At the DFT (r2SCAN) level, Cu2MnSiSe4 in Pmn21 shows an elastic constant (C44) of 21.6 GPa, an elastic constant (C55) of 21.6 GPa and an elastic constant (C66) of 22.7 GPa.
At the r²SCAN+rVV10 level, rhombohedral AlF3(01-12) deposited on tetragonal Sr4As2O(001) shows a work of separation of 0.63 J/m², a shortest distance across of 2.41 Å and an interface dipole of 0.67 eV.